DFT results

| Crystal | Space group | Theory | ν of the strongest IR band [1/cm] | Infrared intensity I$_{IR}$ of the strongest IR-active phonon [km/mol] | Total infrared intensity [km/mol] | Highest polar longitudinal optical phonon frequency [1/cm] |
|---|---|---|---|---|---|---|
| Ba$_{2}$LaBiO$_{6}$ | C2/m | r²SCAN | 504 | 1229 | 8511 | 618 |
| GeSiSe$_{3}$ | C2/m | r2SCAN+rVV10 and r2SCAN | 328 | 421 | 1375 | 496 |